| formula | space group | method | result |
|---|---|---|---|
| Ni14GaSi | P4/mmm | r²SCAN | mean Bader charge (Ni) -0.06 e; mean Bader charge (Ga) 0.46 e; mean Bader charge (Si) 0.38 e |
| monoclinic C10H12N4O4 | P2_1, No. 4 | r2SCAN+rVV10 | mean Bader charge (C) 0.75 e; mean Bader charge (H) 0.20 e; mean Bader charge (O) -1.18 e; mean Bader charge (N) -1.31 e |
| tetragonal Sc2RuAg | P4/mmm, No. 123 | r²SCAN | mean Bader charge (Sc) 1.50 e; mean Bader charge (Ru) -1.86 e; mean Bader charge (Ag) -1.15 e |
| Nb2Rh9Pd | P4/mmm | r²SCAN | mean Bader charge (Nb) 1.52 e; mean Bader charge (Rh) -0.33 e; mean Bader charge (Pd) -0.10 e |
| cubic Ho4NiGa12 | Im-3m, No. 229 | r²SCAN | mean Bader charge (Ho) 1.42 e; mean Bader charge (Ni) -0.48 e; mean Bader charge (Ga) -0.43 e |
| monoclinic diantimony triselenide (Sb2Se3) | C2/m, No. 12 | r2SCAN+rVV10 | mean Bader charge (Sb) 0.97 e; mean Bader charge (Se) -0.65 e |
| orthorhombic MnRh2 | Pnma, No. 62 | r²SCAN | mean Bader charge (Mn) 0.81 e; mean Bader charge (Rh) -0.41 e |
| TiCu4Zn | Pmmm | r²SCAN | mean Bader charge (Ti) 1.17 e; mean Bader charge (Cu) -0.34 e; mean Bader charge (Zn) 0.19 e |
| orthorhombic SrScNi10 | Pmmm, No. 47 | r²SCAN | mean Bader charge (Sr) 1.29 e; mean Bader charge (Sc) 1.68 e; mean Bader charge (Ni) -0.30 e |
| rhombohedral iridium sesquiselenide (Ir2Se3) | R-3c, No. 167 | r²SCAN | mean Bader charge (Ir) 0.26 e; mean Bader charge (Se) -0.17 e |
| tetragonal Sr3FeTiO7 | I4mm, No. 107 | r2SCAN+U | mean Bader charge (Sr) 1.61 e; mean Bader charge (Fe) 1.95 e; mean Bader charge (Ti) 2.36 e; mean Bader charge (O) -1.31 e |
| defect chalcopyrite mercury indium selenide | - | r2SCAN+rVV10 | mean Bader charge (Hg) 0.40 e; mean Bader charge (In) 1.12 e; mean Bader charge (Se) -0.66 e |
| tetragonal V2Pd9Au | P4/mmm, No. 123 | r²SCAN | mean Bader charge (V) 1.30 e; mean Bader charge (Pd) -0.27 e; mean Bader charge (Au) -0.22 e |
| monoclinic Cr2Ni3Pt4 | C2/m, No. 12 | r²SCAN | mean Bader charge (Cr) 1.09 e; mean Bader charge (Ni) 0.17 e; mean Bader charge (Pt) -0.67 e |
| Hf3Rh4Ag | R-3m | r²SCAN | mean Bader charge (Hf) 1.71 e; mean Bader charge (Rh) -1.22 e; mean Bader charge (Ag) -0.28 e |
| monoclinic Y5Ge2O12 | C2/m, No. 12 | r²SCAN | mean Bader charge (Y) 2.25 e; mean Bader charge (Ge) 2.52 e; mean Bader charge (O) -1.36 e |
| rhombohedral Li2SrCaBr6 | R3, No. 146 | r2SCAN+rVV10 | mean Bader charge (Li) 0.91 e; mean Bader charge (Sr) 1.60 e; mean Bader charge (Ca) 1.57 e; mean Bader charge (Br) -0.83 e |
| MgFe2O(PO4)2 | Pnma | r2SCAN+U | mean Bader charge (Mg) 1.80 e; mean Bader charge (Fe) 2.00 e; mean Bader charge (P) 3.88 e; mean Bader charge (O) -1.51 e |
| orthorhombic Sr3Cu2Ge3 | Cmcm, No. 63 | r²SCAN | mean Bader charge (Sr) 1.37 e; mean Bader charge (Cu) -0.45 e; mean Bader charge (Ge) -1.07 e |
| orthorhombic PdPtAl | Pnma, No. 62 | r²SCAN | mean Bader charge (Pd) -0.80 e; mean Bader charge (Pt) -1.28 e; mean Bader charge (Al) 2.08 e |
| rhombohedral diindium trisulfide (In2S3) | R-3, No. 148 | r²SCAN | mean Bader charge (In) 1.46 e; mean Bader charge (S) -0.97 e |
| monoclinic AgAlSeS | Cc, No. 9 | r²SCAN | mean Bader charge (Ag) 0.40 e; mean Bader charge (Al) 2.29 e; mean Bader charge (Se) -1.30 e; mean Bader charge (S) -1.39 e |
| orthorhombic Ca2ScZn3 | Cmmm, No. 65 | r²SCAN | mean Bader charge (Ca) 1.29 e; mean Bader charge (Sc) 1.42 e; mean Bader charge (Zn) -1.33 e |
| monoclinic caesium tungstate (Cs2WO4) | C2/m, No. 12 | r²SCAN | mean Bader charge (Cs) 0.89 e; mean Bader charge (W) 2.87 e; mean Bader charge (O) -1.16 e |